DFT results

DFT (PBEsol) run on PtNiAu2 (P2/m) finished: total spin moment per formula unit = 0.18 μB
r²SCAN+rVV10 run on MoTaAgS₄ (#10) finished: total spin moment per formula unit = 0.00 μB
r²SCAN+rVV10 run on Na2Lu8Au9 (I4/mmm) finished: total spin moment per formula unit = 0.00 μB
r²SCAN+rVV10 run on In₅NaSe₅S₃ (#160) finished: total spin moment per formula unit = 0.00 μB
r2SCAN meta-GGA run on Cu₃GdBa₄O₉ (#223) (remark: the magnetic order is undecided) finished: total spin moment per formula unit = 7.06 μB
DFT (PBEsol) run on VSb2 (I4/mcm) finished: total spin moment per formula unit = 0.00 μB
r2SCAN meta-GGA run on Al₂SrSe₄ (#66) finished: total spin moment per formula unit = 0.00 μB
r2SCAN meta-GGA run on GaCdSc₂ (#225) (remark: the magnetic order is undecided) finished: total spin moment per formula unit = 0.29 μB
r2SCAN meta-GGA run on GaZn₃Sc₂ (#25) finished: total spin moment per formula unit = 0.57 μB
r²SCAN+rVV10 run on WTa₂Sb (#131) finished: total spin moment per formula unit = 0.00 μB
r2SCAN meta-GGA run on HfAgF₆ (#12) finished: total spin moment per formula unit = 0.00 μB
r²SCAN+U run on V3Si2O8 (Pc) finished: total spin moment per formula unit = 0.00 μB